First-principles data

DFT (LDA) predicts that PtPd₂Cu (P4/mmm) has a cell volume (4 atoms) of 54.25 Å³ and a volume per atom of 13.56 Å³.
DFT (r2SCAN) predicts that Pr₃Ir₄Si₄ (Immm) has a unit-cell volume of 422.6 Å³ and a number of atoms in the cell of 22.
r²SCAN+rVV10 gives OsInGaAl (Pmn2₁) a unit cell volume of 307.4 Å³, a number of formula units Z of 4 and a volume per atom of 19.21 Å³.
DFT (PBEsol) gives BaPbSe₂ (R3̄m) a unit cell volume (hexagonal axes) of 381.2 Å³ and a number of atoms in the cell of 12.